First-principles data

Q: What does DFT (PBEsol) give for HgAsSb [P3m1]?
A: The volume of the conventional unit cell (3 atoms) is 74.13 Å³.

Q: What does DFT (r2SCAN) give for MoWAu8 [Cmmm]?
A: The unit cell volume (20 atoms) is 340.3 Å³.

Q: What does r2SCAN+rVV10 give for C16H12F4N2 [P21/c, monoclinic]?
A: The cell volume V (Z = 2) is 647.4 Å³ and the volume per atom is 9.520 Å³.

Task: estimate the MACE-MPA-0 (machine-learned potential) result for MoWPt3Au3 [I4mm, tetragonal].
Answer: cell volume (Z = 4) 535.4 Å³ and volume per atom 16.73 Å³